Compound; Symmetry; Case; Functional; Median mean free path of heat carriers [nm]; Median group velocity vg of the heat carriers [km/s]; Median τph (heat carriers) [ps]
monoclinic TaMg₂N₃; C2/c, No. 15; temperature: 600 K; DFT-r2SCAN; 69; 3.6; 18